BaAlCr2O8 (space group P1)
functional: r²SCAN+U
average Ba Bader charge: 1.68 e
average Al Bader charge: 2.61 e
average Cr Bader charge: 2.17 e
average O Bader charge: -1.08 e

Li2Cu2O(SO4)2 (space group P42/m)
functional: r²SCAN+U
average Li Bader charge: 0.92 e
average Cu Bader charge: 1.26 e
average S Bader charge: 4.11 e
average O Bader charge: -1.40 e

Rb2YOsO6 (space group Fm-3m)
functional: DFT (r2SCAN)
average Rb Bader charge: 0.84 e
average Y Bader charge: 2.24 e
average Os Bader charge: 2.79 e
average O Bader charge: -1.12 e

Cs2RbCrO4 (space group C2)
functional: r²SCAN+U
average Cs Bader charge: 0.85 e
average Rb Bader charge: 0.86 e
average Cr Bader charge: 2.06 e
average O Bader charge: -1.15 e

Bi3Cu2Sb3O14 (space group C2/m)
functional: r²SCAN+U
average Bi Bader charge: 2.01 e
average Cu Bader charge: 1.29 e
average Sb Bader charge: 3.09 e
average O Bader charge: -1.28 e

SnGeF6 (space group Fm-3m)
functional: DFT (r2SCAN)
average Sn Bader charge: 1.79 e
average Ge Bader charge: 2.81 e
average F Bader charge: -0.77 e

NiSnS (space group P213)
functional: DFT (r2SCAN)
average Ni Bader charge: 0.04 e
average Sn Bader charge: 0.82 e
average S Bader charge: -0.86 e

Sc8AsTe4Se3 (space group R-3m)
functional: DFT (r2SCAN)
average Sc Bader charge: 1.56 e
average As Bader charge: -2.04 e
average Te Bader charge: -1.36 e
average Se Bader charge: -1.66 e

GdPSe2S2 (space group P-1)
functional: r²SCAN+rVV10
average Gd Bader charge: 1.90 e
average P Bader charge: 1.10 e
average Se Bader charge: -0.62 e
average S Bader charge: -0.88 e

In7Ga2 (space group P-31m)
functional: DFT (r2SCAN)
average In Bader charge: 0.06 e
average Ga Bader charge: -0.21 e

Sb (space group Pmma)
functional: r²SCAN+rVV10
average Sb Bader charge: 0.00 e

Fe4Rh5Cu (space group P4/mmm)
functional: DFT (r2SCAN)
average Fe Bader charge: 0.70 e
average Rh Bader charge: -0.58 e
average Cu Bader charge: 0.14 e

Li4VBr6F (space group Cm)
functional: r²SCAN+U+rVV10
average Li Bader charge: 0.91 e
average V Bader charge: 1.65 e
average Br Bader charge: -0.72 e
average F Bader charge: -0.94 e

Hf4PtGa (space group P4/mcc)
functional: DFT (r2SCAN)
average Hf Bader charge: 0.90 e
average Pt Bader charge: -2.00 e
average Ga Bader charge: -1.60 e

HfTi2NiPd3As4 (space group Pm)
functional: DFT (r2SCAN)
average Hf Bader charge: 1.79 e
average Ti Bader charge: 1.45 e
average Ni Bader charge: -0.13 e
average Pd Bader charge: -0.44 e
average As Bader charge: -0.81 e

SrNi2Fe2O7 (space group I4/mmm)
functional: r²SCAN+U
average Sr Bader charge: 1.66 e
average Ni Bader charge: 1.37 e
average Fe Bader charge: 1.94 e
average O Bader charge: -1.18 e

RbMgVO4 (space group F-43m)
functional: DFT (r2SCAN)
average Rb Bader charge: 0.91 e
average Mg Bader charge: 1.75 e
average V Bader charge: 2.30 e
average O Bader charge: -1.24 e

Hf4CoAu (space group P4/mmm)
functional: DFT (r2SCAN)
average Hf Bader charge: 0.70 e
average Co Bader charge: -1.37 e
average Au Bader charge: -1.43 e

BaPtPb3 (space group I4mm)
functional: DFT (r2SCAN)
average Ba Bader charge: 1.29 e
average Pt Bader charge: -1.06 e
average Pb Bader charge: -0.08 e

Ba2Ag2ZnO2Se2 (space group Cmce)
functional: DFT (r2SCAN)
average Ag Bader charge: 0.25 e
average Ba Bader charge: 1.50 e
average Zn Bader charge: 1.15 e
average O Bader charge: -1.35 e
average Se Bader charge: -0.97 e

Cr2RhPt (space group I-4m2)
functional: DFT (r2SCAN)
average Cr Bader charge: 0.88 e
average Rh Bader charge: -0.63 e
average Pt Bader charge: -1.14 e

Ru2NbAl (space group P4/mmm)
functional: DFT (r2SCAN)
average Ru Bader charge: -1.58 e
average Nb Bader charge: 1.30 e
average Al Bader charge: 1.86 e

K3NaAm2O6 (space group C2/c)
functional: DFT (r2SCAN)
average K Bader charge: 0.82 e
average Na Bader charge: 0.87 e
average Am Bader charge: 2.22 e
average O Bader charge: -1.29 e

BaIrP (space group P213)
functional: DFT (r2SCAN)
average Ba Bader charge: 1.27 e
average Ir Bader charge: -0.80 e
average P Bader charge: -0.47 e

Li3VS4 (space group P-43m)
functional: r²SCAN+rVV10
average Li Bader charge: 0.88 e
average V Bader charge: 1.59 e
average S Bader charge: -1.06 e

CsCdRuBr6 (space group C2)
functional: r²SCAN+rVV10
average Cs Bader charge: 0.87 e
average Cd Bader charge: 1.07 e
average Ru Bader charge: 0.97 e
average Br Bader charge: -0.49 e

Sr6IrAu2 (space group Pnnm)
functional: DFT (r2SCAN)
average Sr Bader charge: 1.08 e
average Ir Bader charge: -2.61 e
average Au Bader charge: -1.95 e

CaYNi2Si4 (space group Amm2)
functional: DFT (r2SCAN)
average Ca Bader charge: 1.36 e
average Y Bader charge: 1.70 e
average Ni Bader charge: -0.93 e
average Si Bader charge: -0.30 e

Y2Sc4Au3C3 (space group C2/c)
functional: DFT (r2SCAN)
average Y Bader charge: 1.80 e
average Sc Bader charge: 1.66 e
average Au Bader charge: -1.19 e
average C Bader charge: -2.23 e

AuZn6Ga12 (space group R-3)
functional: DFT (r2SCAN)
average Au Bader charge: -0.82 e
average Zn Bader charge: 0.05 e
average Ga Bader charge: 0.04 e

NaMgBeF5 (space group C2/c)
functional: DFT (r2SCAN)
average Na Bader charge: 0.92 e
average Mg Bader charge: 1.80 e
average Be Bader charge: 1.78 e
average F Bader charge: -0.90 e

Y4P2Te (space group R-3m)
functional: r²SCAN+rVV10
average Y Bader charge: 1.40 e
average P Bader charge: -2.11 e
average Te Bader charge: -1.39 e